We ran r²SCAN on Bi2TeO6 [P21/c] and found that its vibrational Helmholtz energy A$_{vib}$ at 50 K is 62 meV per atom, its vibrational Helmholtz energy A$_{vib}$ at 100 K is 59 meV per atom, its vibrational Helmholtz energy A$_{vib}$ at 200 K is 46 meV per atom, its vibrational Helmholtz energy A$_{vib}$ at 298 K is 26 meV per atom, its vibrational Helmholtz energy A$_{vib}$ at 600 K is -73 meV per atom and its vibrational Helmholtz energy A$_{vib}$ at 1000 K is -260 meV per atom. We ran GGA-PBEsol on K3NaN4Br2 [Cm] and found that its lowest zone-center optical phonon frequency (negative if imaginary) is 46.40 cm-1. When Cs2Ti(IO3)6 [R-3] is calculated with r²SCAN, the u$_{rms}$,∥c(Cs, 298 K) is 0.121 Å, the rms vibrational amplitude of cesium in a direction perpendicular to c at 298 K is 0.132 Å, the u$_{rms}$,∥c(Ti, 298 K) is 0.105 Å, the rms vibrational amplitude of titanium in a direction perpendicular to c at 298 K is 0.100 Å, the u$_{rms}$,∥c(I, 298 K) is 0.106 Å and the rms vibrational amplitude of iodine in a direction perpendicular to c at 298 K is 0.102 Å. We ran r2SCAN+D3(BJ) on Bi2STeI2 [P3m1] and found that its atomic volume is 35.7 Å3/atom. When CaMg$_{2}$Au$_{4}$Al [R-3m] is calculated with r²SCAN, the optical dielectric constant (real part, 633 nm) is -13 and the imaginary part of the dielectric constant at a wavelength of 633 nm is 17. We ran r2SCAN+rVV10 on Ir$_{2}$Co(100) surface [C2/m] (slab thickness = 4.7 Å) and found that its average DOS within approximately ±0.2 eV of the Fermi level is 0.967 states/eV per atom, its spin polarisation of the electronic states near the Fermi level is -20.32 % and its maximum local spin moment is 2.045 μ_B. We ran r2SCAN+rVV10 on Cs2ZnGeS4 [Fddd] and found that its atomic volume is 30.1 Å3/atom. We ran r2SCAN + SOC on Ba$_{2}$MgS$_{3}$ [Pnma] and found that its VB spin splitting is 0.00 meV, its linear spin-splitting coefficient for holes is 0.00 eV Å, its conduction band spin-splitting energy is 0.00 meV and its CB spin-splitting coefficient α is 0.00 eV Å.